{"compound": "monoclinic MgGaAlS3Se", "space_group": "Cc, No. 9", "method": "SOGGA", "cell volume [Å³]": 620.9, "number of atoms in the cell": 28}
{"compound": "rock-salt YSe", "space_group": "Fm-3m, No. 225", "method": "vdW-DF-cx", "volume of the conventional unit cell [Å³]": 187.7, "number of formula units Z": 4}
{"compound": "NbBr4F", "space_group": "I-4", "method": "vdW-DF-cx", "volume of the conventional unit cell [Å³]": 1444, "number of atoms in the cell": 48}
{"compound": "hexagonal CdTe", "space_group": "P6_3/mmc, No. 194", "method": "PBEsol", "cell volume V (Z = 2) [Å³]": 109.3}
{"compound": "trigonal IrRhPd", "space_group": "P-3m1, No. 164", "method": "r²SCAN", "volume of the conventional unit cell (Z = 2) [Å³]": 85.55, "volume per atom [Å³]": 14.26}
{"compound": "cubic NiSn", "space_group": "Pm-3m, No. 221", "method": "PBEsol", "unit cell volume [Å³]": 31.41, "number of formula units Z": 1}
{"compound": "trigonal NiRhAl3", "space_group": "P3m1, No. 156", "method": "PBEsol", "unit-cell volume [Å³]": 72.11, "number of atoms in the cell": 5}
{"compound": "zinc-blende GaN", "space_group": "F-43m", "method": "PBEsol+D3(BJ)", "cell volume [Å³]": 89.49, "number of atoms in the cell": 8, "volume per atom [Å³]": 11.19}
{"compound": "AgMnF6", "space_group": "P-1", "method": "r2SCAN+U", "unit cell volume (8 atoms) [Å³]": 101.5}
{"compound": "B2O3-I", "method": "PBE", "cell volume (15 atoms) [Å³]": 139.6}
{"compound": "Si2Bi2O", "space_group": "I4/mmm", "method": "PBE", "unit cell volume [Å³]": 306.6, "number of formula units Z": 2}
{"compound": "trigonal Hf3TiBi2P2", "space_group": "P3m1, No. 156", "method": "HSE06", "volume of the unit cell [Å³]": 163.6, "number of formula units Z": 1, "volume per atom [Å³]": 20.45}
{"compound": "Ti", "space_group": "P6/mmm", "method": "LDA", "volume of the unit cell (3 atoms) [Å³]": 47.56}
{"compound": "orthorhombic MnZnF4", "space_group": "Pnc2, No. 30", "method": "r²SCAN", "remark": "not the ground state", "conventional cell volume (Z = 2) [Å³]": 144.7, "volume per atom [Å³]": 12.06}
{"compound": "SrPd3Zn2", "space_group": "P6/mmm", "method": "PBEsol", "unit cell volume (6 atoms) [Å³]": 107.0, "volume per atom [Å³]": 17.84}
{"compound": "antifluorite Li2Se", "space_group": "Fm-3m", "method": "PET-OMat-S (machine-learned potential)", "unit cell volume [Å³]": 215.9, "number of formula units Z": 4, "volume per atom [Å³]": 17.99}